Simulation summary

Within PET-OMat-S (machine-learned potential), HfGe (No. 63) is found to have a unit cell volume (8 atoms) of 167.8 Å³ and a volume per atom of 20.97 Å³.
Within LDA, SnZn₂O₄ (No. 65) is found to have a unit cell volume (14 atoms) of 160.6 Å³ and a volume per atom of 11.47 Å³.
Within PET-MAD-S 1.6 (machine-learned potential), CaGeTeSe (No. 10) is found to have a unit cell volume (Z = 2) of 220.0 Å³.
Within PET-OMAD-S (machine-learned potential), WScMg₂S₃O₃ (No. 1) is found to have a unit cell volume of 155.4 Å³ and a number of atoms in the cell of 10.